Computed values

[r²SCAN+rVV10] Nb2CsS4 (space group Pnnm): plasma frequency along the b axis = 0.16 eV, c-axis plasma frequency = 2.45 eV, plasma frequency maximized over polarization directions = 2.68 eV
[DFT-r2SCAN] Ga5CoHo (space group P4/mmm): E_form = -0.46 eV/atom
[DFT-r2SCAN] niobium diarsenide (NbAs2) (space group C2/m), biaxially strained by -1.2% in the (001) plane: strain energy = 5.204 meV per atom, average in-plane stress (tensile positive) = -3.724 GPa
[PET-OMAD-S (machine-learned potential)] InB5N3P3 (space group Cm): lowest optical phonon frequency at Γ (imaginary shown as negative) = 37.28 cm⁻¹
[DFT-r2SCAN] monoclinic hafnium oxide, (Sn(Hf) + F(O)) complex: lowest total energy found for defects 4.87 Å apart minus that of the nearest pair in the +1 charge state = 0.09 eV, lowest total energy found for defects 4.98 Å apart minus that of the nearest pair in the +1 charge state = 0.10 eV
[r²SCAN+rVV10] PdCoTe4 (space group C2/m): hyperbolic bandwidth = 0.00 eV, average interband ε₂ between 800 and 2500 nm = 37
[DFT-HSE06] C18H28Cl4N4O10S2Zn (space group P-1), (010) face, terminated by 2 H (out of 3 H), with H (out of 3 H) and H beneath, from the bulk band edges: surface electron affinity χ = 2.05 eV
[DFT-PBEsol] Sn4PSe3 (space group I4/mmm), (100) face, 5.8 Å thick: electron work function = 4.37 eV
[r²SCAN+rVV10 with HSE06 band edges] copper aluminum diselenide (101)/CuBS2(101) interface: VBM of the film relative to the substrate = 0.11 eV, CBM of the film relative to the substrate = -0.32 eV
[DFT-r2SCAN] YNiIrGe2 (space group I-4m2): nearest-neighbour bond length d(Ir–Ge) = 2.42 angstrom, nearest-neighbour bond length d(Ni–Ge) = 2.42 angstrom, nearest-neighbour bond length d(Y–Ge) = 3.13 angstrom
[r²SCAN+U] NaFeCmWO6 (space group P2_1): Vzz at the Na nucleus = -0.73 ×10²¹ V/m², electric field gradient asymmetry η at the sodium nucleus = 0.53, magnitude of e²qQ/h at the Na site = 1.83 MHz, highest Na NQR frequency = 0.959 MHz, Vzz at the Fe nucleus = 17.5 ×10²¹ V/m², electric field gradient asymmetry η at the iron nucleus = 0.03
[HSE06+SOC] magnesium thioaluminate (MgAl2S4) (space group R-3m), free carriers (electrons): peak thermoelectric power factor per relaxation time at 300 K for a thermopower magnitude of 100 μV/K or more = 23 ×10¹⁰ W/(m K² s)